Computed values

GFN1-xTB (tight binding) predicts that MgPb₄Se₂Te₃ (I4mm) has a unit cell volume (20 atoms) of 542.5 Å³ and a volume per atom of 27.12 Å³.
LDA predicts that A15 AlMo₃ has a unit cell volume (Z = 2) of 118.0 Å³.
WC gives Mg₂Pb₂S₃Se (Pmm2) a unit cell volume of 235.3 Å³ and a number of formula units Z of 1.
SCAN predicts that strontium nitrate (Pa3̄) has a unit cell volume (Z = 4) of 460.1 Å³.